First-principles data

r²SCAN gives the Mössbauer signal from 99Ru nuclei in orthorhombic La₆RuZn₅ (space group Immm, No. 71) a Ru Mössbauer isomer shift with respect to ruthenium metal of 0.09 mm/s, a Ru Mössbauer quadrupole coupling constant e²qQ of 0.29 mm/s, an electric field gradient (EFG) V_zz at ruthenium nuclei of 3.72 ×10²¹ V/m² and a η_Q(Ru) of 0.56.
r2SCAN+rVV10 predicts that triclinic C₁₈H₂₀N₈O₂Pd (space group P-1, No. 2) has an energy above the convex hull of 208 meV atom⁻¹, a cohesive energy per atom of 4.87 eV per atom and a theoretical density of 1.76 g/cm³.